DFT results

Compound & Symmetry & Functional & Remark & Result \\
\hline
LaAg5F8 & I-4m2 & r²SCAN+SOC & The undoped crystal's own electrons and holes change the coefficient by 10 μV/K or more up to 10¹⁹ per cm³ at 900 K, and the second set's often at heavier doping and lower temperature too. Those values hang on the gap, and on giving electrons and holes the same relaxation time. r2SCAN usually makes a gap too narrow. HSE06 gives these bands a gap of 2.62 eV; The holes are so heavy that they may hop rather than move in bands, which the calculation assumes & undoped conductivity σ along lattice vector a divided by scattering time τ at 900 K 0.0076 ×10¹⁸ per Ω m s; intrinsic c-axis conductivity normalised by the relaxation time τ at 900 K 0.0095 ×10¹⁸ per Ω m s \\
chalcopyrite-ordered In0.5Ga0.5As & - & r²SCAN+SOC & The undoped crystal's own electrons and holes change the coefficient by 10 μV/K or more up to 10¹⁸ per cm³ at 600 K and up to 10¹⁹ at 900 K, and the second set's often at heavier doping and lower temperature too. Those values, of which some even have their sign reversed, hang on the gap, and on giving electrons and holes the same relaxation time. r2SCAN usually makes a gap too narrow. HSE06 gives these bands a gap of 0.80 eV & 300 K conductivity-to-relaxation-time ratio (undoped) 0.00024 ×10¹⁸ per Ω m s; 600 K conductivity-to-relaxation-time ratio (undoped) 0.044 ×10¹⁸ per Ω m s; 900 K conductivity-to-relaxation-time ratio (undoped) 0.31 ×10¹⁸ per Ω m s \\
ordered Hg0.5Zn0.5Se & Pna2_1, no. 33 & HSE06+SOC & - & 600 K conductivity-to-relaxation-time ratio (undoped) 0.00029 ×10¹⁸ per Ω m s; 900 K conductivity-to-relaxation-time ratio (undoped) 0.012 ×10¹⁸ per Ω m s \\
ScCuTe2 & C2/m, no. 12 & HSE06+SOC & - & electrical conductivity divided by relaxation time (undoped, third-best conducting axis, 300 K) 0.00016 ×10¹⁸ per Ω m s; electrical conductivity divided by relaxation time (undoped, third-best conducting axis, 600 K) 0.052 ×10¹⁸ per Ω m s; electrical conductivity divided by relaxation time (undoped, third-best conducting axis, 900 K) 0.46 ×10¹⁸ per Ω m s \\
Cu2ZrS3 & C2/m & r²SCAN+SOC & The undoped crystal's own electrons and holes change the coefficient by 10 μV/K or more up to 10¹⁸ per cm³ at 600 K and up to 10¹⁹ at 900 K, and the second set's often at heavier doping and lower temperature too. Those values, of which some even have their sign reversed, hang on the gap, and on giving electrons and holes the same relaxation time. r2SCAN usually makes a gap too narrow & 600 K conductivity-to-relaxation-time ratio (undoped) 0.011 ×10¹⁸ per Ω m s; 900 K conductivity-to-relaxation-time ratio (undoped) 0.18 ×10¹⁸ per Ω m s \\
ordered Mg0.5Hg0.5SnAs2 & I-4, no. 82 & HSE06+SOC & - & undoped conductivity σ along lattice vector a divided by scattering time τ at room temperature 0.00038 ×10¹⁸ per Ω m s; undoped conductivity σ along lattice vector a divided by scattering time τ at 600 K 0.057 ×10¹⁸ per Ω m s; undoped conductivity σ along lattice vector a divided by scattering time τ at 900 K 0.37 ×10¹⁸ per Ω m s; intrinsic c-axis conductivity normalised by the relaxation time τ at room temperature 0.00036 ×10¹⁸ per Ω m s; intrinsic c-axis conductivity normalised by the relaxation time τ at 600 K 0.054 ×10¹⁸ per Ω m s; intrinsic c-axis conductivity normalised by the relaxation time τ at 900 K 0.34 ×10¹⁸ per Ω m s \\
GaCd2AgSe4 & Pm, no. 6 & r²SCAN+SOC & The undoped crystal's own electrons and holes change the coefficient by 10 μV/K or more up to 10²⁰ per cm³ at 300 K, up to 10²⁰ at 600 K and up to 10²⁰ at 900 K, and the second set's often at heavier doping and lower temperature too. Those values, of which some even have their sign reversed, hang on the gap, and on giving electrons and holes the same relaxation time. r2SCAN usually makes a gap too narrow. HSE06 gives these bands a gap of 0.02 eV & σ/τ (undoped, best-conducting axis, 300 K) 5.6 ×10¹⁸ per Ω m s; σ/τ (undoped, best-conducting axis, 600 K) 13 ×10¹⁸ per Ω m s; σ/τ (undoped, best-conducting axis, 900 K) 22 ×10¹⁸ per Ω m s; second-highest principal conductivity over scattering time at room temperature without doping 2.4 ×10¹⁸ per Ω m s; second-highest principal conductivity over scattering time at 600 K without doping 5.4 ×10¹⁸ per Ω m s; second-highest principal conductivity over scattering time at 900 K without doping 8.1 ×10¹⁸ per Ω m s \\
BiS2 & C2/m & r²SCAN+SOC & The undoped crystal's own electrons and holes change the coefficient by 10 μV/K or more up to 10¹⁸ per cm³ at 900 K, and the second set's often at heavier doping and lower temperature too. Those values hang on the gap, and on giving electrons and holes the same relaxation time. r2SCAN usually makes a gap too narrow. HSE06 gives these bands a gap of 1.23 eV & 600 K conductivity-to-relaxation-time ratio (undoped) 0.00095 ×10¹⁸ per Ω m s; 900 K conductivity-to-relaxation-time ratio (undoped) 0.037 ×10¹⁸ per Ω m s \\
Mg3Si9B36C & R3m, no. 160 & HSE06+SOC & - & undoped conductivity σ along lattice vector a divided by scattering time τ at 900 K 0.00044 ×10¹⁸ per Ω m s; intrinsic c-axis conductivity normalised by the relaxation time τ at 900 K 0.00064 ×10¹⁸ per Ω m s \\
PbHgNa2 & F-43m, no. 216 & r²SCAN+SOC & The undoped crystal's own electrons and holes change the coefficient by 10 μV/K or more up to 10²⁰ per cm³ at 300 K, up to 10²¹ at 600 K and up to 10²¹ at 900 K, and the second set's often at heavier doping and lower temperature too. Those values, of which some even have their sign reversed, hang on the overlap, and on giving electrons and holes the same relaxation time. r2SCAN can close a real gap. HSE06 gives these bands no gap & 300 K conductivity-to-relaxation-time ratio (undoped) 79 ×10¹⁸ per Ω m s; 600 K conductivity-to-relaxation-time ratio (undoped) 81 ×10¹⁸ per Ω m s; 900 K conductivity-to-relaxation-time ratio (undoped) 83 ×10¹⁸ per Ω m s \\
Ba3Mg2Cu2Sb4 & P-3m1 & HSE06+SOC & - & undoped conductivity σ along lattice vector a divided by scattering time τ at room temperature 6.8e-05 ×10¹⁸ per Ω m s; undoped conductivity σ along lattice vector a divided by scattering time τ at 600 K 0.044 ×10¹⁸ per Ω m s; undoped conductivity σ along lattice vector a divided by scattering time τ at 900 K 0.46 ×10¹⁸ per Ω m s; intrinsic c-axis conductivity normalised by the relaxation time τ at room temperature 8.5e-06 ×10¹⁸ per Ω m s; intrinsic c-axis conductivity normalised by the relaxation time τ at 600 K 0.0037 ×10¹⁸ per Ω m s; intrinsic c-axis conductivity normalised by the relaxation time τ at 900 K 0.030 ×10¹⁸ per Ω m s \\
Pd2OF2 & I4_1/amd, no. 141 & r²SCAN+SOC & The undoped crystal's own electrons and holes change the coefficient by 10 μV/K or more up to 10¹⁹ per cm³ at 900 K, and the second set's often at heavier doping and lower temperature too. Those values, of which some even have their sign reversed, hang on the gap, and on giving electrons and holes the same relaxation time. r2SCAN usually makes a gap too narrow. HSE06 gives these bands a gap of 2.87 eV; The holes are so heavy that they may hop rather than move in bands, which the calculation assumes & 600 K conductivity-to-relaxation-time ratio (undoped) 0.00023 ×10¹⁸ per Ω m s; 900 K conductivity-to-relaxation-time ratio (undoped) 0.017 ×10¹⁸ per Ω m s \\